{"formula": "Y2ScSb3", "sg": "C2/m", "xc": "r2SCAN+rVV10", "imaginary part of the interband dielectric function at 3 eV": 12, "imaginary part of the interband dielectric function at 5 eV": 9.2}
{"formula": "RuCoP", "sg": "#129", "xc": "r2SCAN meta-GGA", "V/N [Å3/atom]": 12}
{"formula": "Sr3SiH2", "sg": "#63", "xc": "r2SCAN+rVV10", "average Bader charge of Sr [e]": 1.35, "average Bader charge of Si [e]": -2.50, "average Bader charge of H [e]": -0.77}
{"formula": "MoHoO4F", "sg": "#14", "xc": "r2SCAN meta-GGA", "ε_∞": 3.51, "lattice contribution to the static dielectric constant": 6.37, "real part of the refractive index": 1.87, "optical anisotropy Δn": 0.049, "sub-gap reflectivity R": 0.092, "electronic polarizability α_e [Å³ per formula unit]": 10.5}
{"formula": "La3Ni2Rh2As4", "sg": "P-3m1", "xc": "r2SCAN meta-GGA", "centroid of the occupied Rh 4d PDOS (E_F = 0) [eV]": -2.64, "As 4s orbital occupancy per atom": 1.5, "centroid of the occupied As 4s PDOS (E_F = 0) [eV]": -11.32, "As 4p orbital occupancy per atom": 3.7, "centroid of the occupied As 4p PDOS (E_F = 0) [eV]": -3.57}
{"formula": "ZrNiBa2S5", "sg": "#36", "xc": "r2SCAN+rVV10", "EFG V_zz (Ni) [×10²¹ V/m²]": 6.85, "η_Q(Ni)": 0.30, "modulus of the nickel nuclear quadrupole coupling e²Qq/h [MHz]": 26.8, "highest Ni NQR frequency [MHz]": 13.6, "EFG V_zz (Zr) [×10²¹ V/m²]": -9.31, "η_Q(Zr)": 0.53}
{"formula": "Zn4P6ON12", "sg": "#217", "case": "nitrogen on the oxygen site (N_O)", "xc": "r2SCAN with HSE06 band edges", "remark": "further charges may be stable", "full width at half maximum of the emission band at 300 K for electron capture at charge 0 [eV]": 0.54}
{"formula": "ordered Ga0.25Al0.75As0.25Sb0.75", "sg": "#156", "case": "[0001] axis strained by +2.4%, remaining dimensions unchanged", "xc": "PET-OMAD-S (machine-learned potential)", "lowest Γ-point phonon frequency excluding acoustic modes (imaginary reported as negative) [cm⁻¹]": 42.83}
{"formula": "In3BiS4", "sg": "#9", "case": "bismuth-site tin (Sn_Bi)", "xc": "r2SCAN+rVV10 with HSE06 band edges", "(+3/+1) CTL above the VBM [eV]": 0.48, "(+3/+1) CTL below the CBM [eV]": 0.72, "(+1/−1) CTL above the VBM [eV]": 1.06, "(+1/−1) CTL below the CBM [eV]": 0.14}
{"formula": "Y4COS2", "sg": "#10", "xc": "r2SCAN meta-GGA", "S 3p orbital occupancy per atom": 4.7, "centroid of the occupied S 3p PDOS (E_F = 0) [eV]": -5.08}
{"formula": "AlO4N", "sg": "#173", "xc": "r2SCAN+rVV10", "crystallographic density D_x [g/cm³]": 2.15, "energy above the lowest-energy combination of other phases [meV atom⁻¹]": 71, "cohesive energy [eV atom⁻¹]": 4.78}
{"formula": "Rh4Mo (1 1 0)", "sg": "#87", "case": "slab thickness = 8.5 Å", "xc": "HSE06 hybrid DFT", "density of states within about 0.2 eV of the Fermi energy [states/eV per atom]": 0.778}
{"formula": "SrHI", "sg": "#129", "case": "holes", "xc": "HSE06+SOC", "largest ratio of power factor to scattering time at 300 K [×10¹⁰ W/(m K² s)]": 3.9, "largest ratio of power factor to scattering time at 600 K [×10¹⁰ W/(m K² s)]": 10, "largest ratio of power factor to scattering time at 900 K [×10¹⁰ W/(m K² s)]": 19}
{"formula": "Au2RhSc", "sg": "#123", "xc": "DFT-LDA", "lowest Γ-point phonon frequency excluding acoustic modes (imaginary reported as negative) [cm⁻¹]": 101.7}
{"formula": "ZrCuCsSe3", "sg": "#63", "case": "holes", "xc": "HSE06+SOC", "600 K Seebeck coefficient when doped to 1e+18 carriers per cubic centimeter [μV K⁻¹]": 531, "600 K Seebeck coefficient when doped to 1e+19 carriers per cubic centimeter [μV K⁻¹]": 335, "600 K Seebeck coefficient when doped to 1e+20 carriers per cubic centimeter [μV K⁻¹]": 151, "600 K Seebeck coefficient when doped to 1e+21 carriers per cubic centimeter [μV K⁻¹]": 47}
{"formula": "PdZrBa2O6", "sg": "#225", "xc": "rSCAN", "remark": "doubtful", "electron band mass [mₑ]": 0.38}
{"formula": "Fe2CoAl", "sg": "Immm", "xc": "r2SCAN meta-GGA", "EFG V_zz (Fe) [×10²¹ V/m²]": 3.76, "η_Q(Fe)": 0.26, "EFG V_zz (Co) [×10²¹ V/m²]": 1.53, "η_Q(Co)": 0.05, "modulus of the cobalt nuclear quadrupole coupling e²Qq/h [MHz]": 15.5, "highest Co NQR frequency [MHz]": 3.32}
{"formula": "Cu3BiSr2O6", "sg": "#123", "xc": "r2SCAN meta-GGA", "electron eff. mass (ab plane) [mₑ]": 0.70, "electron mass parallel to the c-axis [mₑ]": 9.9}
{"formula": "MnZnRb2Cl6", "sg": "#225", "xc": "HSE06 hybrid DFT", "maximum magnitude of the atomic-sphere moment μ(Mn) [Bohr magnetons]": 4.47}
{"formula": "PtZr6As2", "sg": "#189", "xc": "r2SCAN meta-GGA", "resistivity–mean free path product along the worst axis [×10⁻¹⁶ Ω m²]": 34.7}
{"formula": "Pd2Ni2Fe7Cr3", "sg": "#99", "xc": "DFT (PBEsol)", "remark": "doubtful", "density of states within about 0.4 eV of the Fermi energy [states/eV per atom]": 1.167, "spin polarisation near the Fermi level [%]": -14.47, "highest spin magnetic moment among all atomic sites [Bohr magnetons]": 2.728}
{"formula": "YV0.25Co0.75O3", "sg": "#62", "case": "random alloy", "xc": "r2SCAN+U", "mixing enthalpy ΔH_mix [meV atom⁻¹]": -31.6, "mixing enthalpy interaction parameter [eV per shared site]": -0.842, "net spin magnetization [μB per atom]": 0.18, "crystallographic density D_x [g/cm³]": 6.01, "deviation from Vegard's law, (V − V_Vegard)/V_Vegard [%]": 2.0}
{"formula": "Pt2AsTe", "sg": "P-6m2", "xc": "HISS", "V/N [Å3/atom]": 19}
{"formula": "InSbO4", "sg": "#109", "xc": "r2SCAN meta-GGA", "crystallographic density D_x [g/cm³]": 6.78, "cohesive energy [eV atom⁻¹]": 4.40, "measured": "InSbO4 (monoclinic): density 6.89 g/cm³"}
{"formula": "Cu2PdCoN", "sg": "#123", "case": "ε_biax = -4.5% in the (001) plane, all other strains zero", "xc": "AM05", "spin polarisation near the Fermi level [%]": -52.13, "highest spin magnetic moment among all atomic sites [Bohr magnetons]": 1.156, "half-trace of the in-plane stress tensor (compression negative) [GPa]": -26.09}
{"formula": "Eu2Pb", "sg": "Pnma", "xc": "HSE06 hybrid DFT", "calculated bandgap energy [eV]": 0.0}
{"formula": "MnCu2GeSe4 (1 1 0)", "sg": "#31", "case": "top layer MnSe, then CuSe", "xc": "r2SCAN meta-GGA", "mean of the two principal surface stresses (tension positive) [N/m]": -0.4}
{"formula": "CoPO4", "sg": "#4", "xc": "r2SCAN+U", "V/N [Å3/atom]": 15}
{"formula": "Bi8PbSb4As3 (02-21)", "sg": "#160", "xc": "r2SCAN+rVV10", "specific surface energy [J/m^2]": 0.5}
{"formula": "In15Mg4Sr", "sg": "#123", "xc": "r2SCAN meta-GGA", "resistivity–mean free path product along the worst axis [×10⁻¹⁶ Ω m²]": 16.1}
{"formula": "SrCu6F8", "sg": "R-3", "xc": "HSEsol", "calculated bandgap energy [eV]": 1.8}
{"formula": "Mg3LaSb3", "sg": "#148", "case": "holes", "xc": "r2SCAN+SOC", "remark": "The undoped crystal's own electrons and holes change the coefficient by 10 μV/K or more up to 10¹⁸ per cm³ at 900 K, and the second set's often at heavier doping and lower temperature too. Those values hang on the gap, and on giving electrons and holes the same relaxation time. r2SCAN usually makes a gap too narrow. HSE06 gives these bands a gap of 0.97 eV", "300 K Seebeck coefficient when doped to 1e+18 carriers per cubic centimeter [μV K⁻¹]": 376, "300 K Seebeck coefficient when doped to 1e+19 carriers per cubic centimeter [μV K⁻¹]": 193, "300 K Seebeck coefficient when doped to 1e+20 carriers per cubic centimeter [μV K⁻¹]": 81, "300 K Seebeck coefficient when doped to 1e+21 carriers per cubic centimeter [μV K⁻¹]": 28}